DFT results

Q: What does DFT-r2SCAN give for HfNi4Ga3 (space group P4/mmm)?
A: The conventional cell volume (Z = 1) is 102.8 Å³.

Q: What does r2SCAN+rVV10 give for Ga2S3 (space group Imm2)?
A: The conventional cell volume (Z = 2) is 214.3 Å³.

Q: What does r2SCAN+rVV10 give for LaCuSb2 (space group P4/nmm)?
A: The conventional cell volume is 197.8 Å³ and the number of atoms in the cell is 8.

Q: What does r2SCAN+rVV10 give for AcCl3 (space group P63/m)?
A: The conventional cell volume is 228.6 Å³ and the number of atoms in the cell is 8.